formula; symmetry; system; theory; result
Mn₂CrSbS₆; Cm, No. 8; -; r²SCAN+U+rVV10; formation enthalpy -0.71 eV atom⁻¹
PtAl7; C2/m; -; PBEsol; bulk elastic modulus 110 GPa
AuF₂; Immm, No. 71; at 300 K; r²SCAN+rVV10; "κL,a 20 W/mK; κL along b 1.6 W/mK; κph ∥ c 1.9 W/mK"
Ba₄Pd₂PtO₁₀; P2₁/c, No. 14; -; r²SCAN shifted to the HSE06 gap; "theoretical blueshift of the absorption onset from the bandgap 0.01 eV; direct absorption edge (α = 10 μm⁻¹) 2.69 eV; direct absorption coefficient at 589 nm 0.00 per μm; photovoltaic efficiency limit of a 0.5 μm film from direct optical transitions 15.3 %"